Task: estimate the DFT-r2SCAN result for Mo3Zn3C (Fd-3m, no. 227).
Answer: DOS at EF 0.12 per eV per atom

Q: What does DFT-r2SCAN give for CeAgSn (P6_3mc, no. 186)?
A: The DOS at EF is 0.039 per eV per atom.

Q: What does DFT-r2SCAN give for Y6Mg23 (Fm-3m, no. 225)?
A: The DOS at EF is 0.59 per eV per atom.

Q: What does DFT-r2SCAN give for Mg5Pd2 (P6_3/mmc, no. 194)?
A: The DOS at EF is 0.38 per eV per atom.

Q: What does DFT-r2SCAN give for Ca2Rh3CuSn4 (P-4m2)?
A: The DOS at EF is 0.54 per eV per atom.

Task: estimate the DFT-r2SCAN result for La3CoIn3Sn2 (P-62m).
Answer: DOS at EF 0.33 per eV per atom

Task: estimate the DFT-r2SCAN result for MnNiSb6 (C2/m, no. 12).
Answer: DOS at EF 0.44 per eV per atom

Q: What does DFT-r2SCAN give for TiW3N4 (Pm-3m)?
A: The DOS at EF is 0.58 per eV per atom.

Q: What does DFT-r2SCAN give for PtIn3 (Cmcm, no. 63)?
A: The DOS at EF is 0.24 per eV per atom.

Task: estimate the DFT-r2SCAN result for CaLaCo (P-3m1, no. 164).
Answer: DOS at EF 0.65 per eV per atom

Q: What does DFT-r2SCAN give for AgAu4Zn3 (P4/mmm, no. 123)?
A: The DOS at EF is 0.25 per eV per atom.

Task: estimate the DFT-r2SCAN result for Sr6Ag3Zn (P21/m).
Answer: DOS at EF 0.72 per eV per atom

Task: estimate the DFT-r2SCAN result for Y6PN2S3 (C2/m, no. 12).
Answer: DOS at EF 0.28 per eV per atom

Q: What does DFT-r2SCAN give for Ca4AgGa (P4/mmm, no. 123)?
A: The DOS at EF is 0.83 per eV per atom.

Task: estimate the DFT-r2SCAN result for PtAg6 (R-3m).
Answer: DOS at EF 0.25 per eV per atom

Task: estimate the DFT-r2SCAN result for CdCrSnS4 (Imma, no. 74).
Answer: DOS at EF 0.25 per eV per atom

Task: estimate the DFT-r2SCAN result for HfZrMo4 (F-43m).
Answer: DOS at EF 0.49 per eV per atom

Task: estimate the DFT-r2SCAN result for AgGaAl14 (Amm2, no. 38).
Answer: DOS at EF 0.38 per eV per atom

Q: What does DFT-r2SCAN give for VMn3Ir4 (Pmmm, no. 47)?
A: The DOS at EF is 0.52 per eV per atom.

Task: estimate the DFT-r2SCAN result for La2MgNi2 (P4/mbm).
Answer: DOS at EF 0.71 per eV per atom

Q: What does DFT-r2SCAN give for LaCo2Ga2B (P4/mmm, no. 123)?
A: The DOS at EF is 0.39 per eV per atom.

Task: estimate the DFT-r2SCAN result for LiCuZn6 (Pmm2, no. 25).
Answer: DOS at EF 0.21 per eV per atom

Task: estimate the DFT-r2SCAN result for ScHf4In (Cmmm).
Answer: DOS at EF 0.83 per eV per atom

Q: What does DFT-r2SCAN give for Tb2Fe12P7 (Pm, no. 6)?
A: The DOS at EF is 0.47 per eV per atom.

Q: What does DFT-r2SCAN give for Ba6RhAu2O (P21/c)?
A: The DOS at EF is 0.64 per eV per atom.

Q: What does DFT-r2SCAN give for Ba2PdSn3 (Fmmm)?
A: The DOS at EF is 0.54 per eV per atom.

Q: What does DFT-r2SCAN give for Sc11Rh4Al9 (Cmmm, no. 65)?
A: The DOS at EF is 0.47 per eV per atom.

Task: estimate the DFT-r2SCAN result for PtCu2Zn5 (I4/mmm).
Answer: DOS at EF 0.25 per eV per atom

Q: What does DFT-r2SCAN give for Sc11Pd4Ga9 (Cmmm)?
A: The DOS at EF is 0.48 per eV per atom.

Q: What does DFT-r2SCAN give for La2RhSn8 (P4/mmm, no. 123)?
A: The DOS at EF is 0.32 per eV per atom.

Q: What does DFT-r2SCAN give for Na3Np2VSe6 (C2/m, no. 12)?
A: The DOS at EF is 0.18 per eV per atom.

Task: estimate the r2SCAN+rVV10 result for Tl3InCr2Se6 (C2/m, no. 12).
Answer: DOS at EF 0.047 per eV per atom